Within DFT (r2SCAN), Ca4MnN4 (space group Pnma) is found to have a cell volume V (36 atoms) of 585.4 Å³.
Br5IPbRb2Sn (space group Pmmm, #47) was studied in MACE-MPA-0 (machine-learned potential), where its cell volume V (10 atoms) equals 434.8 Å³.
Within r2SCANh, Ca8Ge7PO24 (space group P-1) is found to have a cell volume V of 411.6 Å³ and a number of atoms in the cell of 40.
AlAs3Ga2 (space group P3m1, #156) was studied in r2SCAN+rVV10, where its cell volume V equals 135.7 Å³, its number of formula units Z equals 1 and its volume per atom equals 22.61 Å³.